r2SCAN+rVV10 predicts that BaSbTe3 in P212121 has a bulk modulus K of 28 GPa.
r2SCAN with HSE06 band edges gives nitrogen substituting for oxygen (N_{O}) in delafossite AgScO2 (in equilibrium with the host's decomposition products) a defect formation energy at mid-gap of 4.78 eV.